Computed values

We ran r2SCAN on AlAuMoTi in Pmmm, orthorhombic and found that its unscreened intraband plasma energy is 3.93 eV, its lowest bare plasma energy over all polarisations is 3.07 eV, its lowest-energy plasmon is 16.87 eV, its −Re(ε)/Im(ε) at a wavelength of 633 nm is 0.01, its solar absorptance of an opaque sample is 42 % and its luminous transmittance T_lum for a 10 nm thin film is 24 %. When a nanosheet of CuC₄N₂H₄Cl₂ in C2/m, monoclinic (2 layers) is calculated with rVV10, the energy of cleavage is 0.4 J/m². When a (100)-oriented surface of LuGdO₃ in Pnma, orthorhombic (terminated by 2 O, with GdO beneath) is calculated with r2SCAN, the on-site magnetic moment μ of the outermost Gd atoms is 6.81 Bohr magnetons. When a neutral Si monovacancy in calcium hexafluorosilicate in R3̄, rhombohedral (32-atom cell, from the pure elements) is calculated with r2SCAN, the formation energy E_f is 20.8 eV. We ran SCAN+rVV10 on ordered AlSe₀.₅S₀.₅ in R3m, rhombohedral (remark: doubtful: it relaxed to a cell whose proportions differ from the given one's by over 8%) and found that its electron effective mass m* is 0.13 m₀. When Cr₂CoGeO₆ in R3, rhombohedral is calculated with r2SCAN, the θCW is -117 K. We ran r2SCAN on Ga₂RhNi in P4/mmm, tetragonal and found that its lightness (L*) is 72, its a* value is 3, its yellowness (b*) is 1 and its CIELAB chroma is 3. When Er₂CeCs₃S₆ in C2/m, monoclinic is calculated with r2SCAN+rVV10 (remark: 4f levels left out), the hull distance is 9 meV/atom, the volumetric mass density is 5.07 g/cc and the net magnetic moment excluding Er 4f moments is 0.00 μB per formula unit. When Al₂Cd₃Ge₃O₁₂ in Ia3̄d, cubic is calculated with r2SCAN (remark: without LO-TO splitting), the highest Γ-point phonon frequency is 850 cm⁻¹. When spinel zinc gallate in Fd3̄m, cubic (at 3 GPa) is calculated with PET-MAD-S 1.6 (machine-learned potential), the mean atomic volume is 10 A^3/atom. When Ni₂Co₅Mn₃ in P4/mmm, tetragonal is calculated with PBEsol+SOC (remark: not the ground state), the magnetization M is 1.0 μ_B/atom. We ran r2SCAN on Ga₄Mg₃Ge₂ in P6̄2m, hexagonal and found that its ΔHf is -0.1 eV per atom.